Calculations on In2SnB6O12 (R-3) with r2SCAN yield a conventional cell volume (hexagonal axes) of 767.3 Å³ and a number of atoms in the cell of 63.
Calculations on NaTiSbO5 (C2/c) with r2SCAN yield a conventional cell volume (Z = 4) of 418.9 Å³ and a volume per atom of 13.09 Å³.
With r²SCAN+D3(BJ), we obtain for NbMoS2Se2 (Cm) a conventional cell volume (12 atoms) of 235.9 Å³.
Calculations on rock-salt RbI with PBEsol yield a conventional cell volume of 389.1 Å³ and a number of formula units Z of 4.
With r2SCAN, we obtain for CaHgPb (P6_3mc) a conventional cell volume (Z = 2) of 167.7 Å³.
With r2SCAN, we obtain for Au (Fm-3m) a conventional cell volume of 71.23 Å³ and a number of atoms in the cell of 4.
Calculations on BaSe2Mo2O11 (Cmc2_1) with optB88-vdW yield a conventional cell volume (Z = 4) of 1006 Å³.
Calculations on BS (P-3m1) with r²SCAN+D3(BJ) yield a conventional cell volume (4 atoms) of 55.13 Å³.
Calculations on SrZn4Ge3 (P4/mmm) with PBEsol yield a conventional cell volume of 151.2 Å³, a number of atoms in the cell of 8 and a volume per atom of 18.90 Å³.
Calculations on InP (P4_2/mnm) with r2SCAN yield a conventional cell volume (Z = 4) of 217.2 Å³ and a volume per atom of 27.15 Å³.
With r2SCAN, we obtain for MoO3 (Pmc2_1) a conventional cell volume of 218.6 Å³ and a number of formula units Z of 4.
With r²SCAN+rVV10, we obtain for Na2SiP2 (Ibam) a conventional cell volume (Z = 4) of 429.0 Å³.
With r2SCAN, we obtain for La2Ti2O7 (C2/m) a conventional cell volume (Z = 2) of 363.2 Å³.
With optB88-vdW, we obtain for MoRuAu (I4mm) a conventional cell volume of 96.87 Å³, a number of atoms in the cell of 6 and a volume per atom of 16.15 Å³.
Calculations on SrPd5 (P6/mmm) with PET-MAD-S 1.6 (machine-learned potential) yield a conventional cell volume (Z = 1) of 111.3 Å³.
Calculations on Lu5In (P4/mmm) with HSE06 yield a conventional cell volume (6 atoms) of 173.8 Å³.